First-principles data

When A-lanthanum oxide is calculated with DFT (PBEsol), the volume of the conventional unit cell is 79.81 Å³, the number of atoms in the cell is 5 and the volume per atom is 15.96 Å³.
We ran DFT (PBE) on trigonal cesium vanadium molybdenum chloride (CsVMoCl₆) (P3m1) and found that its volume of the conventional unit cell (Z = 1) is 291.4 Å³.
We ran vdW-DF-C09 on Mg4CdS5 (I-4m2) and found that its unit-cell volume is 468.2 Å³, its number of formula units Z is 2 and its volume per atom is 23.41 Å³.
When Sc$_2$ZrAl$_2$C$_3$O$_2$ (R3m, No. 160) is calculated with DFT (r2SCAN), the cell volume (hexagonal axes) is 358.8 Å³ and the number of atoms in the cell is 30.